DFT results

Calculations on Sr5P2O2 [Pnma] with DFT (r2SCAN) yield a cell volume V of 892.1 Å³, a number of atoms in the cell of 36 and a volume per atom of 24.78 Å³.
Calculations on Zr4InGeN2 [P-6m2] with r²SCAN+D3(BJ)-ATM yield a cell volume V of 132.2 Å³ and a number of formula units Z of 1.